DFT results

We ran DFT (PBEsol) on titanium cobalt indium nitride (TiCo2InN) (space group P4/mmm) and found that its cell volume is 60.42 Å³ and its number of formula units Z is 1.
When C13H10N2O4 (space group P21) is calculated with r2SCAN+rVV10, the conventional cell volume (58 atoms) is 549.8 Å³.
When terbium hafnium oxide (Tb2Hf2O7) (space group Fd-3m) is calculated with r2SCAN meta-GGA, the unit cell volume (88 atoms) is 1149 Å³.
We ran r2SCAN+D3(BJ)-ATM+SOC on SrCaAu2Al2 (space group P-3m1) and found that its unit-cell volume is 138.5 Å³ and its number of formula units Z is 1.
When Cu5Al3 intermetallic (space group Cmmm) is calculated with r2SCAN meta-GGA, the unit-cell volume (Z = 2) is 199.3 Å³.
When ordered Ge0.5Si0.5O2 (space group C2) is calculated with DFT (PBE), the volume of the unit cell is 411.5 Å³, the number of atoms in the cell is 24 and the volume per atom is 17.15 Å³.
When Eu2SF2 (space group P-3m1) is calculated with r2SCAN meta-GGA, the unit cell volume (Z = 1) is 99.85 Å³ and the volume per atom is 19.97 Å³.
When La4Zn2In (space group R-3m) is calculated with r2SCAN meta-GGA, the cell volume V (hexagonal axes) is 626.1 Å³, the number of atoms in the cell is 21 and the volume per atom is 29.82 Å³.
When lanthanum yttrium gallium oxide (LaY2GaO6) (space group Ibca) is calculated with r2SCAN meta-GGA, the conventional cell volume (80 atoms) is 1172 Å³ and the volume per atom is 14.65 Å³.
When ordered In0.2Al0.8P (space group R3m) is calculated with HSE06 hybrid DFT, the unit cell volume (hexagonal axes, 30 atoms) is 644.7 Å³.
We ran r2SCAN meta-GGA on cesium iodide (CsI2) (space group C2/m) and found that its unit-cell volume (12 atoms) is 697.6 Å³.
When AgMg2Ga (space group R3m) is calculated with SOGGA, the volume of the conventional unit cell (hexagonal axes, Z = 3) is 219.9 Å³.
We ran r2SCAN meta-GGA on yttrium silicide (Y2Si) (space group Cmcm) and found that its unit-cell volume (12 atoms) is 313.6 Å³ and its volume per atom is 26.13 Å³.
We ran r2SCAN+rVV10 on Cl8HgI2 (space group C2/c) and found that its unit cell volume is 1322 Å³ and its number of atoms in the cell is 44.
We ran r2SCAN meta-GGA on TmNi2In3 intermetallic (space group Imm2) and found that its volume of the conventional unit cell is 226.4 Å³ and its number of formula units Z is 2.
We ran r2SCAN+rVV10 on strontium calcium zirconium oxide (SrCaZr2O6) (space group Pmc2_1) and found that its unit cell volume is 265.9 Å³ and its number of formula units Z is 2.